Calculated properties

AgZn7Ga4 (space group P-3m1) / r2SCAN meta-GGA / reflectance (λ = 450 nm): 83 % / reflectance (λ = 550 nm): 85 % / reflectance (λ = 633 nm): 86 % / reflectance (λ = 650 nm): 86 %
Zr2Pt2GaSb (space group I-42d), O on Sb's site / r2SCAN with HSE06 band edges (remark: further charges may be stable) / unpaired electron number in the q = 0 state: 1 / unpaired electron number in the q = -1 state: 0.00 / unpaired electron number in the q = -2 state: 1 / unpaired electron number in the q = -3 state: 0.00
Hf2MoB6 (space group P6/mmm) / r2SCAN meta-GGA / magnetic moment per atom: 0.07 μB per atom
ScOBr (space group Pmmn) / r2SCAN+rVV10 shifted to the HSE06 gap / refractive index n (λ → ∞): 1.94 / electronic contribution to the dielectric constant: 3.77 / n(589 nm): 1.98 / static electronic birefringence: 0.164 / double refraction for 589 nm light: 0.187 / reciprocal dispersive power: 30
beta-cristobalite SiO2 (space group Fd-3m) / r2SCAN meta-GGA / CBM effective mass: 0.61 m₀; vs measured: SiO2 (amorphous): electron mass = 0.5 m_e (film, tunnelling effective mass, thermally grown thin oxide, Fowler-Nordheim tunnelling)
Y on InAlP2(110) / r2SCAN with HSE06 band edges (remark: this method failed a lab check: a barrier's change between two contacts on one III–V crystal; this method failed a lab check: a barrier's change between two nitrides or other such compounds on Si or Ge) / electron barrier height: 1.02 eV / hole barrier height: 1.22 eV
Ti2Ni2GaSb (space group I-42d), Ge on Sb's site, in the growth that favours it most / r2SCAN with HSE06 band edges / formation energy E_f of the defect with charge 0 for a Fermi level at the top of the valence band: 0.75 eV / formation energy E_f of the defect with charge -1 for a Fermi level at the top of the valence band: 0.78 eV
Y4Bi2AsS (space group P2/m) / r2SCAN+rVV10 / occupied As 4s band center relative to the Fermi level: -11.29 eV / per-atom electron population of the occupied As(4p) states: 4.0 / occupied As 4p band center relative to the Fermi level: -3.28 eV / per-atom electron population of the occupied S(3p) states: 4.7 / occupied S 3p band center relative to the Fermi level: -5.13 eV
Y4NiPt3 (space group Pm) / r2SCAN meta-GGA / mean atoms-in-molecules (AIM) charge on Y: 1.68 e / mean atoms-in-molecules (AIM) charge on Ni: -1.20 e / mean atoms-in-molecules (AIM) charge on Pt: -1.85 e
ordered Zr0.5Ti1.5Pd (space group P4mm) / r2SCAN meta-GGA / zz component of the Zr electric-field-gradient tensor in its principal axis system: -1.80 ×10²¹ V/m² / Zr-site field-gradient asymmetry parameter: 0.00 / Zr quadrupolar coupling constant CQ (absolute value): 7.66 MHz / highest nuclear quadrupole resonance frequency of zirconium: 2.30 MHz
CoTaTe2 (space group P3m1), at 600 K / r2SCAN+rVV10 / lattice contribution to the thermal conductivity: 6.9 W/m-K / κL (isotopically pure): 6.9 W/m-K / phonon thermal conductivity for a grain size of 100 nm: 4.5 W/m-K / phonon thermal diffusivity: 4.0 mm²/s / constant-volume volumetric heat capacity ρc_v: 1.73 MJ/(m³ K) / anharmonic phonon linewidth as a percentage of phonon frequency (weighted by heat capacity): 1.6
Fe3Cr2P6TeO24 (space group R3) / r2SCAN+U shifted to the HSE06 gap / refractive index n (λ → ∞): 1.91 / electronic contribution to the dielectric constant: 3.64 / n(589 nm): 1.99 / static electronic birefringence: 0.029 / double refraction for 589 nm light: 0.052 / direct-transition absorption onset at α = 1 × 10⁴ cm⁻¹: 2.63 eV
ZrVSi (space group P4/nmm) / r2SCAN+D4 / signed spin polarisation of the current (majority +, minority −): 0.00 % / rms group velocity of electrons at the Fermi energy: 4.52 10⁵ m/s / Drude plasma frequency for E ∥ a: 4.09 eV / ωp (E ∥ b): 4.09 eV / plasma energy along the c direction: 2.70 eV / minimum directional plasma frequency: 2.70 eV
Sm5O4(SeO3)2Cl3 (space group C2/m) / r2SCAN meta-GGA (remark: 4f levels left out) / ΔE_hull: 6 meV/atom / density: 5.70 g/cc
Y2NiIrB2N2 (space group P-4m2) / r2SCAN meta-GGA / per-atom electron population of the occupied Y(4d) states: 1.6 / occupied Y 4d band center relative to the Fermi level: -4.15 eV / per-atom electron population of the occupied Ni(3d) states: 8.8 / occupied Ni 3d band center relative to the Fermi level: -2.64 eV / per-atom electron population of the occupied Ir(5d) states: 7.9 / occupied Ir 5d band center relative to the Fermi level: -4.14 eV
Ba3SnN (space group P63/mmc) / r2SCAN+rVV10 / B0: 26 GPa